Simulation summary

At the PBEsol level, monoclinic cesium rubidium gold bromide Cs3Rb3Au2Br4 (space group C2/m) shows a static dielectric constant of 6.0.

At the PBEsol level, rhombohedral AlMgZnSbO6 (space group R3) shows a static dielectric constant of 12.8.

At the r2SCAN+U and HSE06 level, distorted infinite-layer CaFeO2 shows a static dielectric constant of 12.6.

At the PBEsol level, ScGaAl2N4 (space group Cmmm) shows a static dielectric constant of 34.3.